Simulation summary

Calculations on ZrCoSn (space group Pnma) with DFT (r2SCAN) yield a Zr 4d orbital occupancy per atom of 3.1, a barycentre of the filled part of the Zr 4d band referenced to the Fermi energy of -2.14 eV, a Co 3d orbital occupancy per atom of 7.9, a barycentre of the filled part of the Co 3d band referenced to the Fermi energy of -1.80 eV, a Sn 5s orbital occupancy per atom of 1.3 and a barycentre of the filled part of the Sn 5s band referenced to the Fermi energy of -8.22 eV.
With DFT (r2SCAN), we obtain for orthorhombic ZnInCrS4 (space group Imma) a Zn 3d orbital occupancy per atom of 10, a zinc 3d band centre (filled states only, valence band top at zero) of -6.45 eV, an In 5s orbital occupancy per atom of 0.9, an indium 5s band centre (filled states only, valence band top at zero) of -6.35 eV, an In 5p orbital occupancy per atom of 1.6 and a Cr 3d orbital occupancy per atom of 4.6.
With DFT (r2SCAN), we obtain for monoclinic RbNaZn3O4 (space group Cm) a Rb 4p orbital occupancy per atom of 6.0, a rubidium 4p band centre (filled states only, valence band top at zero) of -10.13 eV, a Zn 3d orbital occupancy per atom of 9.9, a zinc 3d band centre (filled states only, valence band top at zero) of -4.90 eV, an O 2p orbital occupancy per atom of 5.4 and an oxygen 2p band centre (filled states only, valence band top at zero) of -2.32 eV.
Calculations on SrGeOS2 (space group P212121) with DFT (r2SCAN) yield a S 3p orbital occupancy per atom of 4.9 and a sulfur 3p band centre (filled states only, valence band top at zero) of -1.17 eV.
Calculations on triclinic C10H17N3O5 (space group P-1) with r²SCAN+rVV10 yield a C 2p orbital occupancy per atom of 2.7, a carbon 2p band centre (filled states only, valence band top at zero) of -4.93 eV, a H 1s orbital occupancy per atom of 0.6, a hydrogen 1s band centre (filled states only, valence band top at zero) of -5.90 eV, an O 2p orbital occupancy per atom of 4.8 and an oxygen 2p band centre (filled states only, valence band top at zero) of -2.64 eV.
Calculations on orthorhombic NaCrAsO (space group Pmma) with DFT (r2SCAN) yield a Cr 3d orbital occupancy per atom of 4.6, a barycentre of the filled part of the Cr 3d band referenced to the Fermi energy of -2.45 eV, an As 4s orbital occupancy per atom of 1.7, a barycentre of the filled part of the As 4s band referenced to the Fermi energy of -10.46 eV, an As 4p orbital occupancy per atom of 3.8 and a barycentre of the filled part of the As 4p band referenced to the Fermi energy of -2.16 eV.
With r²SCAN+rVV10, we obtain for rhombohedral K4Y3SbSe8 (space group R-3m) a Se 4p orbital occupancy per atom of 4.9 and a selenium 4p band centre (filled states only, valence band top at zero) of -1.88 eV.
With DFT (r2SCAN), we obtain for orthorhombic La2LuSbO7 (space group Imma) a La 5d orbital occupancy per atom of 1.1, a lanthanum 5d band centre (filled states only, valence band top at zero) of -2.75 eV, a La 4f orbital occupancy per atom of 0.2, a lanthanum 4f band centre (filled states only, valence band top at zero) of -1.80 eV, a Lu 5d orbital occupancy per atom of 1.2 and a lutetium 5d band centre (filled states only, valence band top at zero) of -2.62 eV.